DFT results

[r2SCAN meta-GGA] GaRhZn4 [C2/c]: real dielectric function ε1(633 nm) = 0.88, imaginary permittivity ε″ at 633 nm = 29
[r2SCAN meta-GGA] TaMn2B4 [Immm]: EFG tensor eigenvalue Vzz for Ta = -9.33 ×10²¹ V/m², Ta quadrupolar asymmetry parameter ηQ = 0.61, modulus of the tantalum nuclear quadrupole coupling e²Qq/h = 715 MHz, highest zero-field quadrupole resonance frequency of the Ta nuclei = 147 MHz, EFG tensor eigenvalue Vzz for Mn = -2.66 ×10²¹ V/m², Mn quadrupolar asymmetry parameter ηQ = 0.53
[r2SCAN+U+rVV10] C3H7MnNO7 [P2_12_12_1]: net spin moment = 0.00 μB/atom
[r2SCAN meta-GGA] O4TaTl3 [P6_3]: V/N = 25.3 A^3/atom
[r2SCAN meta-GGA] CrHfP [Pnma], neutral phosphorus vacancy (V_P), P-rich: energy of formation with atoms fixed at their unrelaxed positions = 4.77 eV, change in total magnetization = 1.3 Bohr magnetons
[r2SCAN+rVV10] H6Na2O6Ru [P-3]: me* = 17.00 m_0
[r2SCAN+rVV10] SSiTe [P2_1/c]: mass-specific isochoric heat capacity at 298 K = 0.345 J/g·K
[HSE06 hybrid DFT] F11OV4 [P1], (010) surface plane, terminated by 2 F over V2F2, from the bulk band edges: VBM depth below vacuum = 8.42 eV